- CsBiO<sub>2</sub> (space group C2/c): PBE+D3(BJ) cell volume V 389.6 Å³, number of formula units Z 4
- Ruddlesden-Popper Sr<sub>2</sub>FeO<sub>4</sub>: r2SCAN+U conventional cell volume 184.8 Å³, number of atoms in the cell 14, volume per atom 13.20 Å³
- CdS (cadmium sulfide) (space group R-3m): rev-vdW-DF2 volume of the unit cell (hexagonal axes) 297.1 Å³, number of atoms in the cell 12, volume per atom 24.76 Å³
- YAsSe (space group Cmce): r2SCAN cell volume V (24 atoms) 538.8 Å³, volume per atom 22.45 Å³
- LiAlSbN<sub>3</sub> (space group P2<sub>1</sub>): r2SCAN+rVV10 unit cell volume (Z = 2) 146.3 Å³
- Ag<sub>39</sub>Te<sub>4</sub> (space group P-42m): r2SCAN+rVV10 volume of the conventional unit cell 815.3 Å³, number of formula units Z 1
- Ti<sub>4</sub>N<sub>5</sub> (space group I4/m): HSE06 volume of the conventional unit cell 180.3 Å³, number of formula units Z 2
- La<sub>2</sub>SnSi<sub>3</sub>Sb<sub>2</sub> (space group Fmmm): PET-OMat-S (machine-learned potential) cell volume V (32 atoms) 771.9 Å³
- Au<sub>2</sub>ScCrS<sub>4</sub> (space group C2/c): r2SCAN unit cell volume (64 atoms) 1340 Å³
- GdB<sub>2</sub>O<sub>4</sub>(OH) (space group P2<sub>1</sub>/c): r2SCAN cell volume V (Z = 4) 433.4 Å³
- SiC (silicon carbide) (space group P3m1): GFN1-xTB (tight binding) conventional cell volume (10 atoms) 112.9 Å³
- Ba<sub>2</sub>O<sub>2</sub>Te (space group C2/m): r2SCAN+D3(BJ)-ATM conventional cell volume 258.8 Å³, number of atoms in the cell 10, volume per atom 25.88 Å³
- Ti20Se19 (space group P1): r2SCAN unit-cell volume 697.7 Å³, number of formula units Z 1
- TiMo3V2N6 (space group P3m1): vdW-DF2 volume of the conventional unit cell 122.6 Å³, number of atoms in the cell 12, volume per atom 10.22 Å³
- TaSn<sub>2</sub> (space group P6<sub>2</sub>22): HSE06 unit cell volume 183.4 Å³, number of atoms in the cell 9
- K2AcSbS4 (space group P2/m): mBEEF cell volume V (Z = 1) 230.5 Å³